crystal	space group	case	method	result
Ga₁₄Fe₃La₂	I4mm, #107	double counting: fixed, bands: r2scan, kelvin: 600	r²SCAN+DMFT at 600 K with a fixed double counting, paramagnetic	DMFT spectral gap in the paramagnetic state 0.0 eV; largest screened local moment along one axis from paramagnetic DMFT 0.99 μ_B; largest single-axis instantaneous local moment from dynamical mean-field theory 1.96 μ_B
(10-10) BeRb₂SiO₄ surface	P6₃mc, #186	-	DFT (r2SCAN)	E_vac − E_VBM 3.4 eV